{"formula": "Ba2Se2Te", "sg": "I4/mmm", "case": "conduction electrons", "xc": "r2SCAN with spin–orbit coupling", "thermopower at 300 K for a doping level of 1e+18 cm⁻³ [uV/K]": -478, "thermopower at 300 K for a doping level of 1e+19 cm⁻³ [uV/K]": -285, "thermopower at 300 K for a doping level of 1e+20 cm⁻³ [uV/K]": -126, "thermopower at 300 K for a doping level of 1e+21 cm⁻³ [uV/K]": -37}
{"formula": "AgIn2SbTe2", "sg": "I-4m2", "case": "valence-band holes", "xc": "HSE06 with spin–orbit coupling", "thermopower at 300 K for a doping level of 1e+18 cm⁻³ [uV/K]": 383, "thermopower at 300 K for a doping level of 1e+19 cm⁻³ [uV/K]": 213, "thermopower at 300 K for a doping level of 1e+20 cm⁻³ [uV/K]": 90, "thermopower at 300 K for a doping level of 1e+21 cm⁻³ [uV/K]": 27}